Simulation summary

We ran DFT (r2SCAN) on Fe1 Ga2 Ni1 Rh4 (P4/mmm) and found that its average net Bader charge per Fe atom is 0.77 e, its average net Bader charge per Ni atom is 0.26 e, its average net Bader charge per Rh atom is -0.56 e and its average net Bader charge per Ga atom is 0.60 e.
When Al2 Mo1 O6 (P4_2/mnm) is calculated with QSGW with the vertex, the vertex-corrected QSGW band gap is 3.21 eV and the E_g^dir (QSGW + vertex) is 3.21 eV.
We ran DFT (r2SCAN) on Ge4 Sc3 (Cmcm) and found that its width of the hyperbolic energy window is 0.00 eV, its metric chroma (C*) is 3, its lightness in CIE L*a*b* colour space is 76, its colour coordinate a* is 3, its color coordinate b* is 0.0 and its smallest principal plasma frequency ħω_p is 2.71 eV.
When Gd1 Mn2 O5 (Pbam) (T = 300 K) is calculated with r2SCAN+U, the frequency below which phonons contribute 50% of κ_L in 100 nm grains is 85 cm⁻¹ and the frequency below which phonons contribute 90% of κ_L in 100 nm grains is 278 cm⁻¹.
We ran r2SCAN+rVV10 on amorphous Nb78Ta15Ti7 oxide (remark: a learned potential made the glass; this method failed its lab check; its conductivities tend to be low) and found that its thermal conductivity at 100 K from Allen-Feldman theory is 0.387 W/m-K, its thermal conductivity at 150 K from Allen-Feldman theory is 0.527 W/m-K, its thermal conductivity at 200 K from Allen-Feldman theory is 0.624 W/m-K, its thermal conductivity at 250 K from Allen-Feldman theory is 0.693 W/m-K, its thermal conductivity at 400 K from Allen-Feldman theory is 0.809 W/m-K and its thermal conductivity at 500 K from Allen-Feldman theory is 0.847 W/m-K.
We ran DFT (r2SCAN) on Cu5 La2 Ni5 (Pmmm) and found that its number of electrons in occupied 5d states per La atom is 2.5, its centroid of the occupied La 5d PDOS (E_F = 0) is -2.88 eV, its number of electrons in occupied 4f states per La atom is 0.2, its centroid of the occupied La 4f PDOS (E_F = 0) is -1.90 eV, its number of electrons in occupied 3d states per Ni atom is 8.9 and its centroid of the occupied Ni 3d PDOS (E_F = 0) is -1.53 eV.
When MgYCuGa (F-43m) is calculated with r2SCAN+D3(BJ), the D(E) averaged from about 0.2 eV below to about 0.2 eV above E_F is 0.314 states/eV per atom, the average band velocity magnitude at E_F is 8.002 10⁵ m/s, the orientationally averaged unscreened plasma frequency is 5.479 eV and the direction-averaged ρλ is 13.92 10⁻¹⁶ Ω m².
We ran WC on Ag3 Cl6 In2 Li1 (C2) and found that its electron band mass is 0.72 m₀.